DFT results

crystal  symmetry  case  functional  remark  result  lab value
AlB6P7  R3  -  PET-OMat-S (machine-learned potential)  -  formation enthalpy -0.33 eV per atom  -
rhombohedral TiBaO₃  R3m  +2.4% biaxial strain in the (0001) plane  r²SCAN  -  lowest Γ-point phonon frequency excluding acoustic modes (imaginary reported as negative) 144.4 cm^-1  -
HfPu₂Rb₃Te₆  C2/m  -  r2SCAN+rVV10  -  Pu-6d N(E_F) per eV per Pu atom 0.22; Pu-5f N(E_F) per eV per Pu atom 3.29; Hf-5d N(E_F) per eV per Hf atom 0.88; Te-5s N(E_F) per eV per Te atom 0.004; Te-5p N(E_F) per eV per Te atom 0.039  -
RhNbGe  Pnma  -  HSE06+SOC  -  intrinsic Seebeck coefficient at room temperature with DOS scattering -5 μV/K; intrinsic Seebeck coefficient at 600 K with DOS scattering -18 μV/K; intrinsic Seebeck coefficient at 900 K with DOS scattering -19 μV/K  -
Ti2IrAl3  P63/mmc  193Ir Mössbauer spectrum  r²SCAN  -  isomer shift (IS) at the Ir site relative to Ir metal 0.65 mm/s  -
V₂CrRbO₇  P2/c  -  r2SCAN+U  -  energy above the ground-state hull 4 meV per atom; ρ_calc 4.23 g/cc  -
ordered In₀.₅Al₀.₅As  R3m  -  r2SCAN+rVV10  -  m_n* parallel to the (001) plane 0.081 mₑ; electron effective mass along the c axis 0.10 mₑ  -
Al₃InBN₅  Cm  -  HSE06  -  ⟨d⟩ from the In site to its 4 NNs 2.117 angstrom  -
MgF₂(110) [P4₂/mnm] on top of YF₃(010) [Pnma]  -  -  r2SCAN+rVV10 with HSE06 band edges  -  VBM of MgF₂ relative to YF₃ 0.12 eV; CBM of MgF₂ relative to YF₃ -0.56 eV  -
YbC₆  P6₃/mmc  -  r²SCAN  -  Yb-5d N(E_F) per eV per Yb atom 0.40; Yb-4f N(E_F) per eV per Yb atom 0.41; C-2p N(E_F) per eV per C atom 0.12  -
LaAu2ZnSi  I-4m2  -  r²SCAN  -  unscreened Drude ħω_p 4.78 eV; minimum unscreened plasma energy over polarizations 3.96 eV; ħω of the lowest plasmon 12.81 eV; localized surface plasmon resonance quality factor −ε_1/ε_2 at 633 nm 0.12; fraction of incident sunlight absorbed by an opaque specimen 41 %; visible transmittance T_vis at a film thickness of 10 nm 22 %  -
CmTeCl  P4/nmm  -  r2SCAN+rVV10  -  F_vib including zero-point energy at 50 K 22 meV per atom; F_vib including zero-point energy at 100 K 16 meV per atom; F_vib including zero-point energy at 200 K -10 meV per atom; F_vib including zero-point energy at 298 K -48 meV per atom; F_vib including zero-point energy at 600 K -207 meV per atom; F_vib including zero-point energy at 1000 K -478 meV per atom  -
double perovskite UMgSr₂O₆  -  Mg-on-U antisite, in the growth that favours it most  r2SCAN with HSE06 band edges  -  ΔE_f(q = -1) with the Fermi energy at the VBM 7.03 eV; ΔE_f(q = -3) with the Fermi energy at the VBM 10.71 eV; ΔE_f(q = -4) with the Fermi energy at the VBM 13.08 eV  -
orthorhombic Bi₂Se₃  -  -  r2SCAN+rVV10  -  electron effective mass m* 0.43 mₑ  Bi2Se3 (trigonal, R-3m): electron mass 0.15 m_e (density-of-states)
Ti₄CdCu₃O₁₂  Im3̄  -  HSE06  in its own antiferromagnetic order  magnetic moment 0.00 Bohr magnetons per atom  -
La2CuAl7  P4mm  -  r²SCAN  -  La-5d N(E_F) per eV per La atom 0.38; La-4f N(E_F) per eV per La atom 0.10; Cu-3d N(E_F) per eV per Cu atom 0.045; Al-3p N(E_F) per eV per Al atom 0.16  -
Sr2Pd4Ga3Sn  P-4m2  -  r²SCAN  -  formation enthalpy -0.74 eV per atom  -
PaLi₂K₂Se₄  C2/m  -  r2SCAN+rVV10  -  single-crystal elastic constant C46 1.5 GPa  -
InSnZnAlOx glass (In:Sn:Zn:Al = 67:18:9:6)  -  -  r2SCAN+rVV10  a learned potential made the glass; this method failed its lab check; its conductivities tend to be low  AF thermal conductivity at 600 K 0.915 W/(m K)  -
CuPt₃Eu₂Si₄  P4̄m2  -  r²SCAN  -  Eu-5d N(E_F) per eV per Eu atom 0.47; Eu-4f N(E_F) per eV per Eu atom 1.27; Pt-5d N(E_F) per eV per Pt atom 0.24; Cu-3d N(E_F) per eV per Cu atom 0.14; Si-3p N(E_F) per eV per Si atom 0.37  -
CoMnTe2  P-4m2  -  r2SCAN+rVV10  -  absolute value of the nuclear quadrupole coupling constant of manganese 8.24 MHz; frequency of the uppermost Mn NQR line 2.44 MHz; main component V_zz of the EFG tensor at Te 10.2 ×10²¹ V/m²; electric field gradient asymmetry η at the tellurium nucleus 0.02  -
NaAgN₂O₄  Fdd2  -  r²SCAN  without LO-TO splitting  highest phonon wavenumber at q = 0 (without LO–TO splitting) 1346 cm^-1  -
ordered Mn₃Al₉.₅Ga₀.₅  Cm  -  r2SCAN+rVV10  -  electronic density of states near the Fermi level (within about 0.4 eV) 0.390 states/eV per atom; spin polarisation near the Fermi level -14.45 %; largest atomic spin magnetic moment 2.145 Bohr magnetons  -
Mg2Pt2ZnSi  Ibam  -  r²SCAN  -  volume-normalized absorption cross section of a small nanosphere in water (400–700 nm) 22 μm²/μm³; volume-normalized absorption cross section of a small nanosphere in water (700–1350 nm) 3.9 μm²/μm³  -
C₁₅H₁₉NO₄S  P2₁  -  r2SCAN+rVV10  -  average Bader volume of C 8.8 Å³; average Bader volume of H 6.4 Å³; average Bader volume of O 16.0 Å³; average Bader volume of N 10.1 Å³; average Bader volume of S 26.2 Å³  -
MgLu₂O₄(100) slab  Fd3̄m  -  r²SCAN  -  γ_surf 1.23 J/m²  -
orthorhombic ZnGeN₂  Pna2₁  N vacancy, site 4a at 0.1 0.14 0.39, in equilibrium with the phases into which the crystal would decompose  r2SCAN with HSE06 band edges  further charges may be stable  defect formation energy E^f for a mid-gap Fermi level 1.47 eV  -
La2Ru  C2/m  -  r2SCAN+rVV10  -  interlayer spacing in the crystal 6.73 angstrom; distance of closest approach between atoms of different layers 4.07 angstrom  -
SnTiSc  P4/nmm  -  r²SCAN  -  Fermi-level DOS including spin-orbit effects 0.63 per eV per atom  -
schafarzikite-type NiSb₂O₄  -  at 300 K  r2SCAN+U  -  lattice contribution to the thermal conductivity 3.0 W/(m K); lattice contribution to thermal conductivity in the isotopically pure limit 3.1 W/(m K); κ_L at 100 nm grain size 2.4 W/(m K); phonon thermal diffusivity 1.4 mm²/s; isochoric heat capacity per unit volume 2.18 MJ/(m³ K); anharmonic linewidth/frequency (heat-capacity-weighted, %) 2.0  -
Tl₃Co on an a-ZrO₂ substrate  -  -  r²SCAN  a learned potential made the glass; this method failed a lab check: effective work function on HfO₂  Φ_m,eff 4.04 eV  -
C₂₂H₁₂S₄  C2/c  -  HSE06  -  computed band-gap energy 2.07 eV  -